With HSE06, we obtain for trigonal Zn₂Co in P-3m1, trigonal a unit cell volume of 41.58 Å³, a number of atoms in the cell of 3 and a volume per atom of 13.86 Å³.